Simulation summary

* Zr₃In₂Al (P4/mmm): r2SCAN shear modulus 57.8 GPa, Young's modulus 146 GPa, Poisson ratio 0.26, density 6.98 g/cm³, hydrostatic bulk modulus 103 GPa, universal anisotropy index 0.64
* Ag2CuNbTe4 (P-42m): r²SCAN+rVV10 shear modulus 15 GPa, Young's modulus 37 GPa
* Ag₂P₂O₇ (C2/c): r2SCAN shear modulus 25.3 GPa, Young's modulus 63.0 GPa, Poisson ratio 0.25, density 4.37 g/cm³, hydrostatic bulk modulus 33.7 GPa, universal anisotropy index 3.4
* Cs4Ta7Se14 (P-6): r2SCAN shear modulus 22 GPa, Young's modulus 57 GPa